Simulation summary

With r²SCAN + SOC, we obtain for conduction-band electrons in tetragonal LaYCu2O2Se2 (P4mm, #99) a highest power factor over relaxation time (300 K) of 8.9 ×10¹⁰ W/(m K² s), a highest power factor over relaxation time (600 K) of 28 ×10¹⁰ W/(m K² s) and a highest power factor over relaxation time (900 K) of 47 ×10¹⁰ W/(m K² s).
Calculations on conduction-band electrons in orthorhombic Ag5VS4F2 (Amm2, #38) with r²SCAN + SOC (remark: The undoped crystal's own electrons and holes change the coefficient by 10 μV/K or more up to 10¹⁹ per cm³ at 600 K and up to 10²⁰ at 900 K, and the second set's often at heavier doping and lower temperature too. Those values, of which some even have their sign reversed, hang on the gap, and on giving electrons and holes the same relaxation time. r2SCAN usually makes a gap too narrow. HSE06 gives these bands a gap of 1.10 eV) yield a highest power factor over relaxation time (300 K) of 4.4 ×10¹⁰ W/(m K² s), a highest power factor over relaxation time (600 K) of 15 ×10¹⁰ W/(m K² s) and a highest power factor over relaxation time (900 K) of 27 ×10¹⁰ W/(m K² s).
With HSE06 + SOC, we obtain for electrons in Sc4C3 (I-43d) a highest power factor over relaxation time (300 K) of 9.4 ×10¹⁰ W/(m K² s), a highest power factor over relaxation time (600 K) of 34 ×10¹⁰ W/(m K² s) and a highest power factor over relaxation time (900 K) of 60 ×10¹⁰ W/(m K² s).
Calculations on electrons in CaHBr (P4/nmm) with HSE06 + SOC yield a highest power factor over relaxation time (300 K) of 11 ×10¹⁰ W/(m K² s), a highest power factor over relaxation time (600 K) of 29 ×10¹⁰ W/(m K² s) and a highest power factor over relaxation time (900 K) of 51 ×10¹⁰ W/(m K² s).
With r²SCAN + SOC, we obtain for valence-band holes in hexagonal Na-Ba-Bi compound NaBaBi (P-62m, #189) (remark: The undoped crystal's own electrons and holes change the coefficient by 10 μV/K or more up to 10¹⁸ per cm³ at 600 K and up to 10¹⁹ at 900 K, and the second set's often at heavier doping and lower temperature too. Those values, of which some even have their sign reversed, hang on the gap, and on giving electrons and holes the same relaxation time. r2SCAN usually makes a gap too narrow. HSE06 gives these bands a gap of 0.47 eV) a highest power factor over relaxation time (with a coefficient of at least 100 microvolt per K, 300 K) of 2.8 ×10¹⁰ W/(m K² s).
Calculations on conduction-band electrons in monoclinic Sb3O4Cl (P2/c, #13) with HSE06 + SOC yield a highest power factor over relaxation time (300 K) of 8.4 ×10¹⁰ W/(m K² s), a highest power factor over relaxation time (600 K) of 24 ×10¹⁰ W/(m K² s) and a highest power factor over relaxation time (900 K) of 35 ×10¹⁰ W/(m K² s).
With HSE06 + SOC, we obtain for valence-band holes in tetragonal copper zinc aluminum sulfide CuZn2AlS4 (I-42m, #121) a highest power factor over relaxation time (with a coefficient of at least 100 microvolt per K, 300 K) of 18 ×10¹⁰ W/(m K² s).
With r²SCAN + SOC, we obtain for valence-band holes in orthorhombic strontium zinc arsenide Sr2ZnAs2 (Cmc21, #36) (remark: The undoped crystal's own electrons and holes change the coefficient by 10 μV/K or more up to 10¹⁸ per cm³ at 900 K, and the second set's often at heavier doping and lower temperature too. Those values hang on the gap, and on giving electrons and holes the same relaxation time. r2SCAN usually makes a gap too narrow. HSE06 gives these bands a gap of 1.12 eV) a highest power factor over relaxation time (300 K) of 4.2 ×10¹⁰ W/(m K² s), a highest power factor over relaxation time (600 K) of 14 ×10¹⁰ W/(m K² s) and a highest power factor over relaxation time (900 K) of 25 ×10¹⁰ W/(m K² s).
With HSE06 + SOC, we obtain for conduction-band electrons in chalcopyrite lithium aluminum ditelluride a highest power factor over relaxation time (with a coefficient of at least 100 microvolt per K, 300 K) of 8.7 ×10¹⁰ W/(m K² s) and a highest power factor over relaxation time (with a coefficient of at least 100 microvolt per K, 600 K) of 37 ×10¹⁰ W/(m K² s).
Calculations on valence-band holes in monoclinic barium niobium oxide Ba2Nb2O7 (C2/m, #12) with r²SCAN + SOC yield a highest power factor over relaxation time (300 K) of 9.4 ×10¹⁰ W/(m K² s), a highest power factor over relaxation time (600 K) of 13 ×10¹⁰ W/(m K² s) and a highest power factor over relaxation time (900 K) of 13 ×10¹⁰ W/(m K² s).
With r²SCAN + SOC, we obtain for valence-band holes in orthorhombic ordered Hg0.25Zn0.75O (Pmn21, #31) (remark: The undoped crystal's own electrons and holes change the coefficient by 10 μV/K or more up to 10¹⁹ per cm³ at 300 K, up to 10²⁰ at 600 K and up to 10²⁰ at 900 K, and the second set's often at heavier doping and lower temperature too. Those values, of which some even have their sign reversed, hang on the gap, and on giving electrons and holes the same relaxation time. r2SCAN usually makes a gap too narrow. HSE06 gives these bands a gap of 1.22 eV) a highest power factor over relaxation time (with a coefficient of at least 100 microvolt per K, 300 K) of 10 ×10¹⁰ W/(m K² s).
With HSE06 + SOC, we obtain for conduction-band electrons in triclinic MgAl2Si6O16 (P1, #1) a highest power factor over relaxation time (300 K) of 3.0 ×10¹⁰ W/(m K² s), a highest power factor over relaxation time (600 K) of 8.4 ×10¹⁰ W/(m K² s) and a highest power factor over relaxation time (900 K) of 15 ×10¹⁰ W/(m K² s).
With r²SCAN + SOC, we obtain for electrons in SrLaAlO4 (I4mm) a highest power factor over relaxation time (300 K) of 3.5 ×10¹⁰ W/(m K² s), a highest power factor over relaxation time (600 K) of 9.4 ×10¹⁰ W/(m K² s) and a highest power factor over relaxation time (900 K) of 16 ×10¹⁰ W/(m K² s).
Calculations on valence-band holes in rhombohedral CuGePS (R3m, #160) with r²SCAN + SOC (remark: The undoped crystal's own electrons and holes change the coefficient by 10 μV/K or more up to 10¹⁹ per cm³ at 300 K, up to 10²⁰ at 600 K and up to 10²⁰ at 900 K, and the second set's often at heavier doping and lower temperature too. Those values, of which some even have their sign reversed, hang on the gap, and on giving electrons and holes the same relaxation time. r2SCAN usually makes a gap too narrow. HSE06 gives these bands a gap of 0.63 eV) yield a highest power factor over relaxation time (300 K) of 9.1 ×10¹⁰ W/(m K² s), a highest power factor over relaxation time (600 K) of 22 ×10¹⁰ W/(m K² s) and a highest power factor over relaxation time (900 K) of 36 ×10¹⁰ W/(m K² s).
Calculations on holes in Ca2Ag3TaO6 (C2/m) with r²SCAN + SOC yield a highest power factor over relaxation time (300 K) of 44 ×10¹⁰ W/(m K² s), a highest power factor over relaxation time (600 K) of 64 ×10¹⁰ W/(m K² s) and a highest power factor over relaxation time (900 K) of 70 ×10¹⁰ W/(m K² s).
With r²SCAN + SOC, we obtain for holes in AgZnAlF6 (P-31c) (remark: The holes are so heavy that they may hop rather than move in bands, which the calculation assumes) a highest power factor over relaxation time (300 K) of 15 ×10¹⁰ W/(m K² s).
With HSE06 + SOC, we obtain for electrons in KAlP4O12 (C2/m) a highest power factor over relaxation time (300 K) of 3.0 ×10¹⁰ W/(m K² s), a highest power factor over relaxation time (600 K) of 8.7 ×10¹⁰ W/(m K² s) and a highest power factor over relaxation time (900 K) of 15 ×10¹⁰ W/(m K² s).
With r²SCAN + SOC, we obtain for valence-band holes in pyrite-type SiN2 a highest power factor over relaxation time (300 K) of 36 ×10¹⁰ W/(m K² s), a highest power factor over relaxation time (600 K) of 78 ×10¹⁰ W/(m K² s) and a highest power factor over relaxation time (900 K) of 120 ×10¹⁰ W/(m K² s).
Calculations on conduction-band electrons in orthorhombic Sr3SiO (Imma, #74) with HSE06 + SOC yield a highest power factor over relaxation time (300 K) of 4.4 ×10¹⁰ W/(m K² s), a highest power factor over relaxation time (600 K) of 12 ×10¹⁰ W/(m K² s) and a highest power factor over relaxation time (900 K) of 20 ×10¹⁰ W/(m K² s).
Calculations on conduction-band electrons in monoclinic SrAl2GeO6 (C2/c, #15) with r²SCAN + SOC yield a highest power factor over relaxation time (300 K) of 2.8 ×10¹⁰ W/(m K² s), a highest power factor over relaxation time (600 K) of 7.7 ×10¹⁰ W/(m K² s) and a highest power factor over relaxation time (900 K) of 14 ×10¹⁰ W/(m K² s).
Calculations on valence-band holes in hexagonal calcium arsenide CaAs (P-62m, #189) with HSE06 + SOC yield a highest power factor over relaxation time (with a coefficient of at least 100 microvolt per K, 300 K) of 2.8 ×10¹⁰ W/(m K² s) and a highest power factor over relaxation time (with a coefficient of at least 100 microvolt per K, 600 K) of 11 ×10¹⁰ W/(m K² s).
With r²SCAN + SOC, we obtain for valence-band holes in trigonal Sr2Zn2O2TeSe (P3m1, #156) a highest power factor over relaxation time (300 K) of 4.3 ×10¹⁰ W/(m K² s), a highest power factor over relaxation time (600 K) of 7.4 ×10¹⁰ W/(m K² s) and a highest power factor over relaxation time (900 K) of 10 ×10¹⁰ W/(m K² s).
With r²SCAN + SOC, we obtain for conduction-band electrons in tetragonal LaBiOSe2 (P4/nmm, #129) (remark: The undoped crystal's own electrons and holes change the coefficient by 10 μV/K or more up to 10¹⁹ per cm³ at 600 K and up to 10¹⁹ at 900 K, and the second set's often at heavier doping and lower temperature too. Those values hang on the gap, and on giving electrons and holes the same relaxation time. r2SCAN usually makes a gap too narrow. HSE06 gives these bands a gap of 0.44 eV) a highest power factor over relaxation time (with a coefficient of at least 100 microvolt per K, 900 K) of 35 ×10¹⁰ W/(m K² s).
Calculations on conduction-band electrons in cubic thallium tantalum selenide (I-43m, #217) with HSE06 + SOC yield a highest power factor over relaxation time (with a coefficient of at least 100 microvolt per K, 300 K) of 5.6 ×10¹⁰ W/(m K² s).
With r²SCAN + SOC, we obtain for valence-band holes in orthorhombic zirconium(IV) pyrophosphate (Pnnm, #58) a highest power factor over relaxation time (300 K) of 11 ×10¹⁰ W/(m K² s), a highest power factor over relaxation time (600 K) of 21 ×10¹⁰ W/(m K² s) and a highest power factor over relaxation time (900 K) of 27 ×10¹⁰ W/(m K² s).
Calculations on conduction-band electrons in monoclinic rubidium scandium chromium oxide RbScCr2O8 (C2/m, #12) with HSE06 + SOC yield a highest power factor over relaxation time (300 K) of 6.2 ×10¹⁰ W/(m K² s), a highest power factor over relaxation time (600 K) of 16 ×10¹⁰ W/(m K² s) and a highest power factor over relaxation time (900 K) of 22 ×10¹⁰ W/(m K² s).
Calculations on electrons in Te2SO7 (Pmn21) with r²SCAN + SOC yield a highest power factor over relaxation time (300 K) of 10 ×10¹⁰ W/(m K² s), a highest power factor over relaxation time (600 K) of 15 ×10¹⁰ W/(m K² s) and a highest power factor over relaxation time (900 K) of 17 ×10¹⁰ W/(m K² s).
With HSE06 + SOC, we obtain for conduction-band electrons in monoclinic bismuth tin selenide Bi2Sn4Se7 (C2/m, #12) a highest power factor over relaxation time (with a coefficient of at least 100 microvolt per K, 300 K) of 20 ×10¹⁰ W/(m K² s).
Calculations on conduction-band electrons in monoclinic silver plumbite (C2/c, #15) with HSE06 + SOC yield a highest power factor over relaxation time (300 K) of 3.1 ×10¹⁰ W/(m K² s), a highest power factor over relaxation time (600 K) of 9.8 ×10¹⁰ W/(m K² s) and a highest power factor over relaxation time (900 K) of 22 ×10¹⁰ W/(m K² s).
Calculations on electrons in CaTiO3 (Imma) with r²SCAN + SOC yield a highest power factor over relaxation time (300 K) of 23 ×10¹⁰ W/(m K² s), a highest power factor over relaxation time (600 K) of 64 ×10¹⁰ W/(m K² s) and a highest power factor over relaxation time (900 K) of 100 ×10¹⁰ W/(m K² s).
Calculations on conduction-band electrons in triclinic TlC3H2S (P-1, #2) with HSE06 + SOC yield a highest power factor over relaxation time (with a coefficient of at least 100 microvolt per K, 300 K) of 9.9 ×10¹⁰ W/(m K² s).
Calculations on valence-band holes in trigonal barium strontium silver arsenide BaSrAg2As2 (P-3m1, #164) with HSE06 + SOC yield a highest power factor over relaxation time (with a coefficient of at least 100 microvolt per K, 300 K) of 2.9 ×10¹⁰ W/(m K² s).